First-principles data

Within r2SCAN, CaFe$_4$B$_4$ (P4$_2$/n, tetragonal) is found to have a magnetization M of 0.00 μ_B/atom.
KBa$_2$BiO (P4/mmm, tetragonal) was studied in r2SCAN+rVV10, where its formation energy equals -1.70 eV/atom.
Within PBE, CrNb$_3$N$_3$ (Pm$\bar{3}$m, cubic) is found to have a D$_{calc}$ of 7.65 g cm⁻³, a decomposition energy (negative if stable) of 196 meV per atom, a cohesive energy E$_c$ of 6.62 eV/atom and a density of states at the Fermi energy of 0.42 per eV per atom.
Within PBE, Hf$_2$Li (I4/mmm, tetragonal) is found to have a softest optical mode frequency at q = 0 (negative if unstable) of 126.3 1/cm.
CoAl12 (I4/mmm) was studied in r2SCAN, where its D$_{calc}$ equals 3.21 g cm⁻³, its decomposition energy (negative if stable) equals 47 meV per atom, its cohesive energy E$_c$ equals 3.75 eV/atom and its density of states at the Fermi energy equals 0.34 per eV per atom.
Within isotropic Eliashberg theory in PBEsol, SrIn$_2$Ga$_2$ (I4/mmm, tetragonal) is found to have an isotropic Eliashberg T$_c$ of 0.0 K.
cubic perovskite CsHgF$_3$ (Pm$\bar{3}$m, cubic) (at 5 GPa) was studied in r2SCAN, where its electron band mass equals 0.35 m_e.
Within r2SCAN+rVV10, ThGeF$_8$ (Cm, monoclinic) is found to have a bulk elastic modulus of 34 GPa.